| compound | symmetry | theory | lowest polar transverse optical phonon frequency ωTO [1/cm] |
|---|---|---|---|
| GdAlO3 perovskite | Pnma | derived from displacements and Berry phases for the dielectric response (r2SCAN) | 129 |